Within SOGGA, Mo3In [P4/mmm] is found to have a lowest optical phonon at the zone centre (negative if imaginary) of 125.8 cm⁻¹.
Within DFT (r2SCAN), Zn<sub>3</sub>CdMgS<sub>5</sub> [No. 160] (+2% biaxial strain parallel to (0001)) is found to have a lowest optical phonon at the zone centre (negative if imaginary) of 36.44 cm⁻¹, a mean electronic relative permittivity of 5.077, a long-wavelength refractive index (mean over directions) of 2.253 and a birefringence (extraordinary less ordinary index) of -0.040.
Within PET-OMAD-S (machine-learned potential), Hg<sub>2</sub>Cd<sub>2</sub>SSe<sub>3</sub> [No. 156] is found to have a lowest optical phonon at the zone centre (negative if imaginary) of 19.69 cm⁻¹.
Within Stillinger-Weber (force field), Cd3HgTe4 [R3m] (at 2 GPa) is found to have a lowest optical phonon at the zone centre (negative if imaginary) of 31.69 cm⁻¹.